First-principles data

r²SCAN predicts that Mg8CuAg2In3 (space group P4/mmm) has a volume of the conventional unit cell of 285.0 Å³ and a number of atoms in the cell of 14.

WC gives Li2HfF6 (space group P-31m) a unit-cell volume (Z = 1) of 100.8 Å³.

PBEsol+U predicts that Ca4ZnSe5 (space group I-4m2) has a volume of the unit cell (Z = 2) of 631.4 Å³.

HSE gives SrRuZnH6 (space group R3m) a unit cell volume (hexagonal axes, Z = 3) of 291.8 Å³.

LDA predicts that Ge2H2Cl4 (space group P21/c) has a unit cell volume of 328.2 Å³ and a number of formula units Z of 2.

r²SCAN predicts that Sr3Au4Al4 (space group I-43m) has a unit cell volume (22 atoms) of 515.7 Å³ and a volume per atom of 23.44 Å³.

GGA-PBE predicts that Hf3ZrO8 (space group Pmm2) has a volume of the unit cell of 134.0 Å³ and a number of formula units Z of 1.

r2SCAN+rVV10 predicts that Hg3Cd8ReTe12 (space group P1) has a conventional cell volume (24 atoms) of 819.1 Å³.

MACE-MPA-0+D3(BJ) (machine-learned potential) gives MgZnO2 (space group P4/mmm) a volume of the unit cell of 38.72 Å³ and a number of formula units Z of 1.

r²SCAN gives Mg5Zn14ScO(OH)20F19 (space group P1) a cell volume (80 atoms) of 716.0 Å³.

GGA-PBE predicts that PdIn (space group P-3m1) has a cell volume V (4 atoms) of 80.33 Å³ and a volume per atom of 20.08 Å³.

GGA-PBE predicts that ThFe2P2 (space group I4/mmm) has a unit-cell volume (Z = 2) of 152.8 Å³ and a volume per atom of 15.28 Å³.

r²SCAN predicts that BaCaAu2Ga2 (space group P-3m1) has a unit cell volume of 148.5 Å³ and a number of atoms in the cell of 6.

GGA-PBEsol predicts that InGa2P2Sb (space group Imm2) has a unit cell volume of 292.9 Å³ and a number of formula units Z of 2.

GGA-PBEsol predicts that L11 PtPd has a unit cell volume (hexagonal axes) of 88.38 Å³, a number of formula units Z of 3 and a volume per atom of 14.73 Å³.

GGA-PBEsol gives Tl6SeI4 (space group P4/mnc) a unit cell volume of 787.2 Å³ and a number of atoms in the cell of 22.

r²SCAN gives LaGa6 (space group P4/mmm) a volume of the conventional unit cell (Z = 2) of 284.1 Å³ and a volume per atom of 20.29 Å³.

GGA-PBEsol gives VTaNbC3 (space group P3m1) a cell volume V of 61.69 Å³ and a number of atoms in the cell of 6.

r²SCAN gives Nb8NiPt3 (space group I4mm) a cell volume (24 atoms) of 403.9 Å³ and a volume per atom of 16.83 Å³.

rev-vdW-DF2 predicts that Nb2MoS4Se2 (space group P-6m2) has a unit-cell volume of 180.3 Å³ and a number of atoms in the cell of 9.

MACE-MPA-0 (machine-learned potential) gives Sc2AlN3 (space group C2/m) a conventional cell volume (Z = 4) of 252.5 Å³.

r²SCAN predicts that tetragonal Sr2CaWO6 has a unit-cell volume of 276.6 Å³ and a number of formula units Z of 2.

r²SCAN predicts that YAu2Ga (space group R-3m) has a cell volume V (hexagonal axes) of 241.1 Å³ and a number of atoms in the cell of 12.

r2SCAN+U predicts that Ba2NiPdO5 (space group C2/m) has a cell volume V of 552.2 Å³ and a number of atoms in the cell of 36.